VCaSb2O8 (Cmmm) was studied in HSE06, where its electronic part of the relative permittivity (ε_el) equals 4.40, its optical refractive index equals 2.10, its birefringence δ equals 0.206, its electronic zero-frequency reflectivity R(0) equals 0.126 and its electronic polarizability equals 18.0 Å³ per formula unit. Within PBEsol, a (11-20)-oriented surface of ordered CdS0.5Te0.5 (R3m) (film thickness 4.4 Å) is found to have a valence band maximum below the vacuum level of 5.65 eV. Within r2SCAN, ordered Ta0.5Nb0.5Zn2 (F-43m) is found to have an electric field gradient V_zz at Ta of 0.00 ×10²¹ V/m², an electric field gradient V_zz at Nb of 0.00 ×10²¹ V/m², an electric field gradient V_zz at Zn of 4.87 ×10²¹ V/m², a Zn quadrupolar asymmetry parameter η_Q of 0.00, an absolute value of eQV_zz/h at the zinc nucleus of 14.4 MHz and a highest nuclear quadrupole resonance frequency of zinc of 4.31 MHz. Within HSE06, Re2TlRbO8 (P-3m1) is found to have a calculated minimum direct band gap of 4.85 eV, a calculated SOC-corrected band gap of 4.68 eV and a calculated SOC-corrected minimum direct gap of 4.70 eV. Within r2SCAN, Zn3SnSb4 (I-42m) is found to have a bulk modulus K of 48 GPa. Within r2SCAN, PdErSi (Pmmn) is found to have an elastic modulus c11 of 230 GPa, an elastic modulus c12 of 63.6 GPa, an elastic modulus c13 of 112 GPa, an elastic modulus c22 of 188 GPa, an elastic modulus c23 of 79.9 GPa and an elastic modulus c33 of 210 GPa. Sn3KBr7 (C2/m) was studied in r²SCAN+rVV10, where its calculated minimum direct band gap equals 2.31 eV and its calculated SOC-corrected band gap equals 2.01 eV. BaTiPt (P4/nmm) was studied in r2SCAN, where its intensity reflection coefficient at 450 nm equals 38 %, its intensity reflection coefficient at 550 nm equals 47 %, its intensity reflection coefficient at 633 nm equals 43 % and its intensity reflection coefficient at 650 nm equals 44 %. Within r²SCAN+rVV10, C:H glass (40 at.% H, mass density 1.737 g cm⁻³) (remark: a learned potential made the glass) is found to have a Young's modulus (Y) of 101 GPa, a mean coordination number of 3.27, an average bond length of 1.448 Å, a formation energy per atom of 0.161 eV/atom and a P of 4.8 GPa. ZrCo2Si2 (I4/mmm) was studied in RPA@r²SCAN, where its E_f equals -0.70 eV/atom. AlSiP (R3m) was studied in r2SCAN, where its largest thickness-shear coupling k² equals 0.0 %, its maximum effective transverse piezoelectric coefficient e_31,f equals 0.04 C m⁻² and its maximum energy harvesting figure of merit equals 0 GPa. Al10ZnO16 (R3m) was studied in r²SCAN shifted to the HSE06 gap, where its refractive index for 589 nm light polarised normal to the c axis equals 1.71 and its n_c(589 nm) equals 1.70. Within r²SCAN+rVV10 shifted to the HSE06 gap, C19H11BrN2O3 (P-1) is found to have a refractive index (589 nm, 20° from c) of 1.65, a refractive index at 589 nm in a direction 48° from the b axis of 1.85 and a n (λ = 589 nm, E at 38° to a) of 2.14. Ni3Pd4 (I4/mmm) was studied in r2SCAN, where its largest atom-resolved magnetic moment equals 1.03 Bohr magnetons, its J_s equals 0.51 T, its magnitude of the spin polarisation P at the Fermi energy equals 76 % and its E(lowest non-FM order) − E(FM) equals 8 meV per magnetic atom. the NiTiO3 (0001) (R-3)/RbNdSe2 (0001) (R-3m) interface was studied in r²SCAN+rVV10 with HSE06 band edges (remark: 4f levels left out), where its E_v(film) - E_v(substrate) equals -2.47 eV and its E_c(film) - E_c(substrate) equals -0.810 eV. magnesium sesquicarbide (Pnnm) was studied in vdW-DF-cx (remark: doubtful: it includes the strain energy of another functional's geometry), where its E_f equals 0.25 eV/atom. When it is measured, the formation enthalpy is 79.5 kJ/mol (298 K).